[r2SCAN+rVV10] C22H24Cd2N10O12S2 (space group No. 2): bulk modulus B_0 = 13 GPa
[r²SCAN] Fe4Zn (space group No. 166), (10-14)-oriented surface: vacuum work function = 3.77 eV
[r²SCAN] MoN2 (space group P63/mmc), at 600 K: lattice thermal conductivity κ_L in the a direction = 59 W/mK, κ_L along b = 59 W/mK, κ_L along c = 63 W/mK
[r2SCAN+rVV10 with HSE06 band edges] LaRhO3(001) with an Au(110) overlayer (remark: this method failed a lab check: a barrier's change between two metals on one substrate): n-type barrier height = 1.16 eV, p-type barrier height = 0.989 eV
[GGA-PBEsol] Au2PtZn4 (space group No. 166): mean atomic volume = 15.9 Å^3/atom
[GGA-PBEsol] GeO8SiZr2 (space group No. 119): shear sound speed (polycrystalline) = 4.280 km s⁻¹, Debye temperature derived from elastic moduli = 634.5 K
[r²SCAN] Pt2Si (space group No. 139), at 600 K: cubic anharmonicity of the forces at classical thermal amplitudes as a percentage of the harmonic term = 24, four-phonon share of heat-carrying phonon scattering in per cent = 27, off-diagonal contribution to lattice thermal conductivity in percent = 2
[r²SCAN] Be5Sc (space group No. 191): shear modulus G = 111 GPa, Young's modulus = 250 GPa, Poisson's ratio ν = 0.12, calculated density = 2.39 g/cm3, B = 111 GPa, elastic anisotropy index Aᵁ = 0.26; vs experiment: density 2.381 g/cm³ (X-ray density)
[r2SCAN+rVV10 shifted to the HSE06 gap] Al2Si2O5(OH)4 (space group Cc): n (λ = 589 nm, E at 3° to a) = 1.55, n_b(589 nm) = 1.55, principal refractive index at 589 nm (axis nearly normal to the ab plane) = 1.58; vs experiment: refractive index 1.563 (dickite, at 589 nm)
[r2SCAN shifted to the HSE06 gap] K2O7P2Zn (space group No. 136): long-wavelength index of refraction = 1.55, ε_inf = 2.41, RI at 589 nm = 1.56, long-wavelength birefringence = 0.009, optical anisotropy Δn (589 nm) = 0.009, Abbe value = 79
[r²SCAN] Be/BeTe(001) contact: specific interface energy γ_i = 1.71 J m⁻²
[r2SCAN+rVV10 and r2SCAN] HK3OS4W (space group No. 31) (remark: signs depend on the cell's orientation): d15 = 6.9 pC/N, d24 = 0.4 pC/N, d31 = 2.9 pC/N, d32 = 1.2 pC/N, d33 = -0.9 pC/N
[HSE] RuCo2IrRh2Al6 (space group Fmm2): calculated energy band gap = 0.00 eV
[r²SCAN] AgCaCuGe2 (space group No. 119): Ge 4p orbital occupancy per atom = 3.5, centroid of the occupied Ge 4p PDOS (E_F = 0) = -2.93 eV
[r²SCAN] GaGeN2Ti4 (space group No. 187): reflectivity at 450 nm = 50 %, reflectivity at 550 nm = 55 %, reflectivity at 633 nm = 52 %, reflectivity at 650 nm = 51 %
[r²SCAN] Ta3Se4 (space group P63/m): bulk resistivity times mean free path along the axis where the product is largest = 272 ×10⁻¹⁶ Ω m²
[r2SCAN + spin-orbit coupling] SeZn (space group No. 160), holes: S (600 K, doping 1e+18 cm⁻³) = 599 μV K⁻¹, S (600 K, doping 1e+19 cm⁻³) = 402 μV K⁻¹, S (600 K, doping 1e+20 cm⁻³) = 214 μV K⁻¹, S (600 K, doping 1e+21 cm⁻³) = 76 μV K⁻¹
[HSE] Br4KMnRb (space group No. 11): calculated minimum direct band gap = 4.86 eV
[r2SCAN + spin-orbit coupling] Ga2Mg2N4Sr (space group No. 8), electrons: S (600 K, doping 1e+18 cm⁻³) = -394 μV K⁻¹, S (600 K, doping 1e+19 cm⁻³) = -205 μV K⁻¹, S (600 K, doping 1e+20 cm⁻³) = -67 μV K⁻¹
[r2SCAN+rVV10] CoNb8Si2Te8 (space group No. 49): magnetic moment = 0.00 μ_B/atom
[r²SCAN] hexagonal GaN, vacancy-Ge pair (V_N–Ge_Ga): (+2/+1) double donor level above the valence band = 1.54 eV, (+1/0) donor level above the valence band = 1.91 eV
[r2SCAN+rVV10 shifted to the HSE06 gap] ClI5NpRb2 (space group No. 107): calculated absorption onset relative to the band gap = 0.09 eV, threshold energy for direct absorption of 10 per micrometer = 3.19 eV, direct optical absorption coefficient α at λ = 589 nm = 0.00 per μm, theoretical maximum power conversion efficiency of a 0.5 μm thick solar cell from direct absorption = 16.6 %
[r²SCAN] Fe2Si3Zr3 (space group No. 63), (021)-oriented surface, outermost layer Zr, subsurface Si: surface relaxation Δz of the outer Zr atoms (relative to the slab center, outward positive) = -0.24 angstrom
[HSEsol] InN6ScW2 (space group No. 6), -3% biaxial strain in the (100) plane: mean atomic volume = 13.5 Å^3/atom
[r2SCAN+rVV10] S2Se (space group No. 1), (100)-oriented surface, outermost layer S, subsurface S and S and, on the other side, outermost layer S, subsurface 2 Se: mean E_surf = 0.11 J m⁻², azimuthally averaged mean surface stress (tensile > 0) = 0.1 N/m
[r2SCAN+rVV10] LaRhTe (space group F-43m): electron effective mass = 0.40 m0
[r²SCAN] ErGeRh (space group No. 62): EFG tensor eigenvalue V_zz for Rh = 5.30 ×10²¹ V/m², EFG asymmetry parameter η at the Rh site = 0.48, EFG tensor eigenvalue V_zz for Ge = 3.71 ×10²¹ V/m², EFG asymmetry parameter η at the Ge site = 0.51, size of the Ge NMR quadrupolar coupling C_Q = 17.6 MHz, position of the highest-frequency peak in the germanium NQR spectrum = 2.86 MHz
[r2SCAN+rVV10] HgBe2In2I6 (space group P-1): average Bader volume per Hg atom = 39.1 Å^3, average Bader volume per Be atom = 2.7 Å^3, average Bader volume per In atom = 30.1 Å^3, average Bader volume per I atom = 46.8 Å^3
[r2SCAN + spin-orbit coupling] MgO4W (space group No. 13), electrons: S (900 K, doping 1e+18 cm⁻³) = -788 μV K⁻¹, S (900 K, doping 1e+19 cm⁻³) = -590 μV K⁻¹, S (900 K, doping 1e+20 cm⁻³) = -392 μV K⁻¹, S (900 K, doping 1e+21 cm⁻³) = -198 μV K⁻¹
[r²SCAN] CrKTe2 (space group No. 166): Debye temperature derived from elastic moduli = 230.7 K
[r2SCAN+rVV10] Cl4HgTl4 (space group No. 87): E above hull = 116 meV atom⁻¹, atomisation energy per atom = 2.68 eV/atom, calculated density = 6.18 g/cm3, formation energy per atom including spin-orbit coupling = -0.882 eV/atom
[r²SCAN] La3N3O2Si (space group No. 42) (remark: signs depend on the cell's orientation): nonlinear optical coefficient d33 = 5.02 pm/V, nonlinear optical coefficient d32 = -2.14 pm/V, nonlinear optical coefficient d31 = -1.51 pm/V